Computed values

Ga₂LiNaO₁₂Si₄ (C2, no. 5)
functional: r²SCAN
Si–O nearest-neighbor distance: 1.60 angstrom
Ga–O nearest-neighbor distance: 1.90 angstrom
Li–O nearest-neighbor distance: 2.04 angstrom
Na–O nearest-neighbor distance: 2.33 angstrom

Fe₅MgRh₆ (Immm, no. 71)
functional: r²SCAN
Fe–Rh nearest-neighbor distance: 2.58 angstrom
Mg–Rh nearest-neighbor distance: 2.63 angstrom

C₁₄H₁₂Br₂CdN₄S₂ (P1̄, no. 2)
functional: r²SCAN+rVV10
H–Br nearest-neighbor distance: 2.54 angstrom
Cd–Br nearest-neighbor distance: 2.60 angstrom

BiMg₁₄Sn (Amm2, no. 38)
functional: r²SCAN
closest Mg–Mg contact distance: 3.13 angstrom
Mg–Bi nearest-neighbor distance: 3.15 angstrom
Mg–Sn nearest-neighbor distance: 3.16 angstrom

I₂PbY₂ (P3̄m1, no. 164)
functional: r²SCAN+rVV10
Pb–Y nearest-neighbor distance: 3.05 angstrom
Y–I nearest-neighbor distance: 3.18 angstrom

AgBaGeIn₂ (Imm2, no. 44)
functional: r²SCAN
In–Ge nearest-neighbor distance: 2.74 angstrom
Ag–Ge nearest-neighbor distance: 2.85 angstrom
Ba–Ge nearest-neighbor distance: 3.56 angstrom

Al₂GaGe (R3m, no. 160)
functional: r²SCAN
Ga–Ge nearest-neighbor distance: 2.64 angstrom
Al–Ge nearest-neighbor distance: 2.65 angstrom
Ga–Al nearest-neighbor distance: 2.67 angstrom

C₃La₃W (Cmcm, no. 63)
functional: r²SCAN
W–C nearest-neighbor distance: 1.96 angstrom
La–C nearest-neighbor distance: 2.62 angstrom

MnPt₃Zn (C2/c, no. 15)
functional: r²SCAN
Pt–Zn nearest-neighbor distance: 2.65 angstrom
Mn–Pt nearest-neighbor distance: 2.66 angstrom

BaNa₂Sb₂Zn (Pmc2₁, no. 26)
functional: r²SCAN+rVV10
Zn–Sb nearest-neighbor distance: 2.80 angstrom
Na–Sb nearest-neighbor distance: 3.04 angstrom
Ba–Sb nearest-neighbor distance: 3.39 angstrom
closest Na–Na contact distance: 3.43 angstrom

Zn₃Zr (Pmmn, no. 59)
functional: r²SCAN
closest Zn–Zn contact distance: 2.56 angstrom
Zr–Zn nearest-neighbor distance: 2.85 angstrom

Sc4Mn2Ga3C3 (C2/c)
functional: r²SCAN
Mn–C nearest-neighbor distance: 2.04 angstrom
Sc–C nearest-neighbor distance: 2.23 angstrom
closest Ga–Ga contact distance: 2.59 angstrom

B₂Mo₃ (P4/mbm, no. 127)
functional: r²SCAN
closest B–B contact distance: 1.91 angstrom
Mo–B nearest-neighbor distance: 2.35 angstrom

Nb2Mo3 (P4/mmm)
functional: r²SCAN
closest Mo–Mo contact distance: 2.74 angstrom
Nb–Mo nearest-neighbor distance: 2.77 angstrom

CaCu₃Ga₂O₁₂Ru₂ (C2/m, no. 12)
functional: r²SCAN
Cu–O nearest-neighbor distance: 1.91 angstrom
Ga–O nearest-neighbor distance: 1.95 angstrom
Ru–O nearest-neighbor distance: 1.95 angstrom
Ca–O nearest-neighbor distance: 2.59 angstrom

Ba₂GaLiSe₄ (P2₁/m, no. 11)
functional: r²SCAN+rVV10
Ga–Se nearest-neighbor distance: 2.39 angstrom
Li–Se nearest-neighbor distance: 2.50 angstrom
Ba–Se nearest-neighbor distance: 3.26 angstrom

As₃Ca₃Rh₂ (Cmcm, no. 63)
functional: r²SCAN
Rh–As nearest-neighbor distance: 2.45 angstrom
Ca–As nearest-neighbor distance: 3.00 angstrom

BaBiPt (C2/m, no. 12)
functional: r²SCAN+rVV10
Pt–Bi nearest-neighbor distance: 2.72 angstrom
Ba–Pt nearest-neighbor distance: 3.13 angstrom

InMnPtRh (I4̄m2, no. 119)
functional: r²SCAN
Mn–Pt nearest-neighbor distance: 2.75 angstrom
Mn–Rh nearest-neighbor distance: 2.75 angstrom
Rh–In nearest-neighbor distance: 2.75 angstrom

Ba₂Cu₃PdSb₄ (P4̄m2, no. 115)
functional: r²SCAN
Cu–Sb nearest-neighbor distance: 2.66 angstrom
Pd–Sb nearest-neighbor distance: 2.72 angstrom
Ba–Pd nearest-neighbor distance: 3.50 angstrom

MnS₆Ta₃ (P6₃22, no. 182)
functional: r²SCAN
Ta–S nearest-neighbor distance: 2.47 angstrom
Mn–S nearest-neighbor distance: 2.52 angstrom

C26H32CaN2O14P2 (P-1)
functional: r²SCAN+rVV10
Ca–O nearest-neighbor distance: 2.29 angstrom

CoSi₃Y₂ (P6/mmm, no. 191)
functional: r²SCAN
Co–Si nearest-neighbor distance: 2.21 angstrom
Y–Si nearest-neighbor distance: 3.03 angstrom

Co₃RuV₂ (Cmmm, no. 65)
functional: r²SCAN
V–Co nearest-neighbor distance: 2.52 angstrom
Co–Ru nearest-neighbor distance: 2.54 angstrom